Calculated properties

Compound & Space group & Theory & Result \\
\hline
tetragonal Al$_{2}$CaTe$_{4}$ & P4/nbm & r2SCAN+rVV10 shifted to the HSE06 gap & refractive index at long wavelengths 2.72; electronic permittivity 7.40; refractive index at 589 nm 2.99; birefringence at long wavelengths 0.205; birefringence at 589 nm 0.280; onset of direct absorption at 1 per μm 2.82 eV \\
orthorhombic H$_{6}$NPSe$_{2}$ & Cmme & r2SCAN+rVV10 shifted to the HSE06 gap & refractive index at long wavelengths 2.09; electronic permittivity 4.39; refractive index at 589 nm 2.23; birefringence at long wavelengths 0.637; birefringence at 589 nm 0.836; onset of direct absorption at 1 per μm 2.92 eV \\
Zn2MnBr8 & C2/m & r2SCAN+U+rVV10 shifted to the HSE06 gap & refractive index at long wavelengths 3.49; electronic permittivity 12.1; birefringence at long wavelengths 0.907; birefringence at 589 nm 1.682; onset of direct absorption at 1 per μm 0.72 eV \\
monoclinic F$_{3}$KOV & C2/m & r2SCAN+U shifted to the HSE06 gap & refractive index at long wavelengths 1.57; electronic permittivity 2.48; refractive index at 589 nm 1.59; birefringence at long wavelengths 0.244; birefringence at 589 nm 0.261; Abbe number 48 \\